Simulation summary

Within r2SCAN meta-GGA, CaMg2WO6 in R3, rhombohedral (remark: signs depend on the cell's orientation) is found to have a lattice contribution to the linear electro-optic coefficient r33 of -6.28 pm/V, a lattice contribution to the linear electro-optic coefficient r22 of 1.70 pm/V, a lattice contribution to the linear electro-optic coefficient r13 of -0.93 pm/V, a lattice contribution to the linear electro-optic coefficient r51 of -0.67 pm/V, a lattice contribution to the linear electro-optic coefficient r11 of -0.51 pm/V and a lattice contribution to the linear electro-optic coefficient r41 of -0.20 pm/V.
Within r2SCAN meta-GGA, V2Ag2C in P-3m1, trigonal is found to have a calculated density of 8.10 g/cc, a formation energy with respect to competing phases of 125 meV per atom, a cohesion energy of 4.74 eV atom⁻¹ and a N(EF) of 0.59 per eV per atom.
Cr3CoN in Cmcm was studied in r2SCAN meta-GGA, where its single-crystal elastic constant C11 equals 261 GPa, its single-crystal elastic constant C13 equals 36.7 GPa, its single-crystal elastic constant C23 equals 96.6 GPa and its single-crystal elastic constant C33 equals 235 GPa.
Within HSE06 hybrid DFT, Na3Y2PuSe6 in C2/m is found to have a calculated band gap of 2.45 eV.
Within r2SCAN meta-GGA, AgBi2F11 in Ibam is found to have an ε″ (interband, 0.5 eV) of 4.1, an ε″ (interband, 0.75 eV) of 3.7, an ε″ (interband, 1 eV) of 4.3, an ε″ (interband, 1.25 eV) of 4.0, an ε″ (interband, 1.5 eV) of 3.1 and an ε″ (interband, 2 eV) of 2.8.
Co4CuAgAl2 in Cmmm, orthorhombic was studied in EAM (force field), where its mean atomic volume equals 13.5 Å³ per atom.
Within GGA-PBEsol, Sc2HfPd in P4/mmm, tetragonal is found to have a frequency of the lowest Γ-point optical mode (negative values denote imaginary frequencies) of 102.3 cm-1, a phonon-limited basal-plane resistivity at 300 K of 35.20 μΩ cm, a phonon contribution to the c-axis resistivity at 300 K of 73.90 μΩ cm, a dimensionless electron–phonon coupling λel-ph of 0.832 and a 300 K electron mean free path of 2.846 nm.
Within r2SCAN meta-GGA, LaAg7Al5 in Imm2, orthorhombic is found to have a mean Bader atomic volume of lanthanum of 21.7 Å3, a mean Bader atomic volume of silver of 21.0 Å3 and a mean Bader atomic volume of aluminum of 13.0 Å3.
Within r2SCAN meta-GGA, iridium triantimonide in Im-3, cubic is found to have a mean longitudinal optical phonon energy of 21 meV.
Y6Ag5Sn in Immm, orthorhombic was studied in r2SCAN meta-GGA, where its distance between the nearest yttrium and silver atoms equals 3.09 angstrom and its distance between the nearest yttrium and tin atoms equals 3.19 angstrom.
Within HSE06 with spin-orbit coupling, BiPdTe in P213, cubic is found to have a calculated band gap of 0.00 eV. As measured, it has a band gap of 0 eV (cobaltite type, a metal, no gap).
Na2FeSnF6 in P1 was studied in r2SCAN+U, where its energy above the convex hull equals 86 meV per atom, its calculated density equals 3.96 g/cc and its formation energy with SOC equals -2.610 eV atom⁻¹.
Within r2SCAN meta-GGA, CaRhGa2 in Cmcm, orthorhombic is found to have a calculated band gap of 0.00 eV.
Within HSE06 hybrid DFT, MgV2O6 in P-31m is found to have a calculated minimum direct band gap of 3.072 eV and a hole eff. mass (directional harmonic avg.) of 1.315 mₑ.
Within PET-OMat-S (machine-learned potential), Zn2GeSiP4 in I-42m is found to have a frequency of the lowest Γ-point optical mode (negative values denote imaginary frequencies) of 113.7 cm-1, an average κL at 300 K of 31.00 W m-1 K-1, a lattice thermal conductivity κ⊥ (normal to c) at 300 K of 32.67 W m-1 K-1, a phonon thermal conductivity along the c-axis at 300 K of 27.65 W m-1 K-1 and an orientation-averaged phonon thermal conductivity at 300 K for isotopically pure material of 32.95 W m-1 K-1.
Within r2SCAN+rVV10 and r2SCAN, AgAl3As2Te2 in P-4m2 is found to have an electron Fröhlich coupling constant of 0.301, a polaron binding energy E_pol (electron) of 12 meV, a polaronic electron mass of 0.42 mₑ and a mean longitudinal optical phonon energy of 39 meV.
Within r2SCAN with HSE06 band edges, the TaB2/4H-SiC(000-1) interface (remark: this method failed its lab check) is found to have a φBn of 0.37 eV and a φBp of 2.77 eV.
Within DFT-LDA, K2HgSiS2Se2 in C2, monoclinic is found to have a calculated band gap of 1.13 eV.
Mg2PdAg5 in Pbam, orthorhombic was studied in r2SCAN meta-GGA, where its Pd 4d electron count per atom (filled states) equals 9.6, its normalized first moment of the occupied Pd 4d projected density of states about EF equals -2.75 eV, its Ag 4d electron count per atom (filled states) equals 9.9 and its normalized first moment of the occupied Ag 4d projected density of states about EF equals -5.10 eV.
Electrons in BaSr5Te6 in C2/m was studied in r2SCAN + SOC, where its Seebeck coefficient S at T = 600 K and doping concentration 1e+18 cm⁻³ equals -573 uV/K, its Seebeck coefficient S at T = 600 K and doping concentration 1e+19 cm⁻³ equals -376 uV/K, its Seebeck coefficient S at T = 600 K and doping concentration 1e+20 cm⁻³ equals -187 uV/K and its Seebeck coefficient S at T = 600 K and doping concentration 1e+21 cm⁻³ equals -52 uV/K.
Within r2SCAN meta-GGA, Hf6Zr2N in Fm-3m, cubic is found to have a distance between the nearest hafnium and nitrogen atoms of 2.26 angstrom and a distance between the nearest hafnium and zirconium atoms of 3.19 angstrom.
ScAg3Zn8 in P3m1, trigonal was studied in r2SCAN meta-GGA, where its bulk modulus K equals 97 GPa.
Within HSE06 + SOC, half-Heusler ThPtSn is found to have a S_undoped(600 K) with DOS scattering of 162 uV/K and a S_undoped(900 K) with DOS scattering of 38 uV/K.
Within r2SCAN meta-GGA, CsCl-type CaHg in Pm-3m, cubic is found to have a ħω_max of 23 meV.
Within r2SCAN meta-GGA, RhCuTe4 in P2/m, monoclinic (+0.8% uniaxial strain parallel to [100]) (remark: without LO-TO splitting) is found to have a highest-frequency Γ mode without LO–TO splitting of 226 cm-1.
NiPu2ZrS5 in Cmc21, orthorhombic was studied in r2SCAN meta-GGA, where its magnetic moment per atom equals 0.00 Bohr magnetons per atom.
Na2NpSnO6 in P21/c was studied in r2SCAN meta-GGA, where its energy above the convex hull equals 29 meV per atom, its cohesion energy equals 5.09 eV atom⁻¹, its calculated density equals 6.51 g/cc and its formation energy with SOC equals -2.433 eV atom⁻¹.
Within r2SCAN meta-GGA, Sc3Co2 in P-3m1, trigonal is found to have a distance between the nearest scandium and cobalt atoms of 2.62 angstrom.
Within r2SCAN meta-GGA, ZrPd2In2 in Pmmn, orthorhombic is found to have an ε″ (interband, 0.5 eV) of 43, an ε″ (interband, 0.75 eV) of 35, an ε″ (interband, 1 eV) of 27, an ε″ (interband, 1.25 eV) of 21, an ε″ (interband, 1.5 eV) of 24 and an ε″ (interband, 2 eV) of 20.
KCdAs in P4/nmm, tetragonal (300 K) was studied in r2SCAN+rVV10, where its κL along a equals 2.5 W m-1 K-1, its phonon thermal conductivity along b equals 2.5 W m-1 K-1 and its κL,c equals 1.3 W m-1 K-1.
Within r2SCAN+rVV10, a MoO2(101) (P42/mnm)/CdZnTe2(100) (P-4m2) [zincblende (110)] stack (remark: this method failed a lab check: work of separation) is found to have a work of separation W_sep of 0.63 J/m^2.
Within r2SCAN meta-GGA, AgCuF5 in P-1, triclinic (remark: has imaginary modes) is found to have a softest phonon mode frequency (negative if unstable) of -25 cm-1, an upper limit of the phonon spectrum of 612 cm-1 and a frequency of the uppermost LO branch as q → 0 of 612 cm-1.